* CaSrO2 (I41/amd): r2SCAN+D3(BJ) conventional cell volume 245.0 Å³, number of formula units Z 4, volume per atom 15.32 Å³
* Cs2H2FI3 (Fmm2): ωB97X conventional cell volume 1262 Å³, number of atoms in the cell 32
* CoCO3 (R-3c): PBE+D3 (remark: D3 may have made this false) conventional cell volume (hexagonal axes, 30 atoms) 280.2 Å³
* AgLaMgSi2 (I-4m2): r2SCAN+rVV10 conventional cell volume (10 atoms) 202.1 Å³
* ZnRuBa2N (P4/mmm): MS0 conventional cell volume 125.8 Å³, number of atoms in the cell 5
* Cd4Te3Se (P-43m): PET-MAD-S 1.6 (machine-learned potential) conventional cell volume 268.9 Å³, number of atoms in the cell 8
* Pt3PdGe2 (Pmc21): SOGGA conventional cell volume 180.8 Å³, number of formula units Z 2, volume per atom 15.07 Å³
* GaAlO3 (R3c): SevenNet-0+D3(BJ) (machine-learned potential) conventional cell volume (hexagonal axes) 275.6 Å³, number of formula units Z 6